C₂Ge₂La₂PbSiW₄ (I4mm, no. 107) | r2SCAN | unit cell volume (24 atoms): 423.0 Å³ | volume per atom: 17.62 Å³
BaSbAsO6 (P312) | PBEsol | conventional cell volume: 131.9 Å³ | number of formula units Z: 1
LaSb2 (Cmce) | r2SCAN+rVV10 | cell volume: 736.3 Å³ | number of formula units Z: 8
tetragonal C₂Ca | PET-OMAD-S (machine-learned potential) | unit cell volume (6 atoms): 92.47 Å³
AsLiNi (P6₃/mmc, no. 194) | PBE | unit cell volume: 174.1 Å³ | number of formula units Z: 4
Tl3TbTm2Se6 (C2/m) | r2SCAN+rVV10 | unit cell volume (24 atoms): 672.0 Å³
GaRu2Al (Fm-3m) | PET-OMat-S (machine-learned potential) | volume of the unit cell: 219.5 Å³ | number of formula units Z: 4
BiPbTe₄ (R3̄m, no. 166) | r2SCANh | unit cell volume (hexagonal axes, Z = 6): 1287 Å³
GaInTe₂ (P6̄m2, no. 187) | optB88-vdW | cell volume: 272.3 Å³ | number of formula units Z: 2
FeIr₂Ta (I4̄m2, no. 119) | r2SCAN (remark: not the ground state) | unit cell volume (Z = 2): 116.7 Å³
AgCo₆ (C2/m, no. 12) | MACE-MPA-0 (machine-learned potential) | unit cell volume (14 atoms): 168.4 Å³
Pd₆RhV (P4/mmm, no. 123) | SevenNet-l3i5 (machine-learned potential) | unit cell volume: 120.3 Å³ | number of formula units Z: 1
AlNi (C2/m, no. 12) | PBEsol | cell volume: 146.4 Å³ | number of atoms in the cell: 12 | volume per atom: 12.20 Å³
AlBiCdTe (Cm, no. 8) | TM | unit cell volume: 262.7 Å³ | number of atoms in the cell: 8
CuC₃NH₄I (P1̄, no. 2) | r2SCAN+D3(BJ) | volume of the conventional unit cell: 247.2 Å³ | number of atoms in the cell: 20
Cr2VTe4 (C2/m) | PBEsol | volume of the conventional unit cell (Z = 2): 312.7 Å³
Al₂AsGa₃PSb₃ (Cm, no. 8) | PBE | unit-cell volume: 533.3 Å³ | number of formula units Z: 2
MnPt (Pm3̄m, no. 221) | r2SCAN (remark: not the ground state) | volume of the conventional unit cell (Z = 1): 30.12 Å³
MnSn₄Ti (P6₂22, no. 180) | r2SCAN | unit cell volume (18 atoms): 393.7 Å³
cubic RbCdF3 (Pm-3m) | r2SCAN+D4 | conventional cell volume: 85.53 Å³ | number of atoms in the cell: 5
InNa₄S₈ScY₂ (C2/m, no. 12) | PET-OMat-S+D3(BJ) (machine-learned potential) | conventional cell volume (32 atoms): 671.2 Å³
BrI₂InSr (Cmcm, no. 63) | r2SCAN+rVV10 | conventional cell volume: 786.6 Å³ | number of formula units Z: 4 | volume per atom: 39.33 Å³
GaN (Cmc2₁, no. 36) | r2SCAN | unit cell volume: 91.48 Å³ | number of formula units Z: 4
Cu₂O₆SiSn (Pmm2, no. 25) | r2SCAN+D3(BJ) (remark: not the ground state) | cell volume V: 117.4 Å³ | number of atoms in the cell: 10
Na₃O₈RuTl₃ (C2/m, no. 12) | r2SCAN | conventional cell volume: 840.6 Å³ | number of atoms in the cell: 60
Hf₂N₄Zr (Cmcm, no. 63) | r2SCANh | cell volume (Z = 4): 334.0 Å³ | volume per atom: 11.93 Å³
β-NaS (P63/mmc) | PET-MAD-S 1.6 (machine-learned potential) | volume of the unit cell (8 atoms): 175.1 Å³
HfS₂Te₂V (P3̄m1, no. 164) | r2SCAN+rVV10 | volume of the conventional unit cell: 137.9 Å³ | number of atoms in the cell: 6
Ge₇Si (P4̄3m, no. 215) | GFN1-xTB (tight binding) | volume of the conventional unit cell: 192.0 Å³ | number of atoms in the cell: 8 | volume per atom: 24.00 Å³
Al₄Cu₃Rh (P4/mmm, no. 123) | PBEsol | unit cell volume: 103.8 Å³ | number of atoms in the cell: 8
AgCu₂Pd₃ (P3̄m1, no. 164) | PET-OMat-S (machine-learned potential) | conventional cell volume (Z = 1): 87.82 Å³ | volume per atom: 14.64 Å³
Pd5Ge (C2/m) | r2SCAN | cell volume V: 179.1 Å³ | number of formula units Z: 2 | volume per atom: 14.93 Å³